{"formula": "Zr2RuCo3", "sg": "R-3m", "xc": "DFT-PBEsol", "cell volume (hexagonal axes) [Å³]": 249.9, "number of formula units Z": 3, "volume per atom [Å³]": 13.88}